SnHf3C2Ge2 (space group Pmm2)
functional: DFT-PBEsol
volume of the conventional unit cell: 164.3 Å³
number of atoms in the cell: 8

Hf4InGaN2 (space group P-6m2)
functional: DFT (LDA)
volume of the conventional unit cell (8 atoms): 122.9 Å³

ScCrMn (space group Amm2)
functional: DFT-PBE
volume of the conventional unit cell (Z = 8): 345.1 Å³

HfSi7C8 (space group P3m1)
functional: PET-OMat-S (machine-learned potential)
volume of the conventional unit cell: 178.6 Å³
number of atoms in the cell: 16

NaCuBr2 (space group P4/mmm)
functional: DFT-PBE
volume of the conventional unit cell (4 atoms): 92.00 Å³

RbBrF2 (space group R-3m)
functional: DFT-HSE06
volume of the conventional unit cell (hexagonal axes): 334.0 Å³
number of formula units Z: 3

ZrH2Si2O5 (space group C2)
functional: r2SCAN+rVV10
volume of the conventional unit cell: 313.4 Å³
number of formula units Z: 2

VMoAs2 (space group P-3m1)
functional: MACE-MPA-0 (machine-learned potential)
volume of the conventional unit cell: 62.57 Å³
number of formula units Z: 1
volume per atom: 15.64 Å³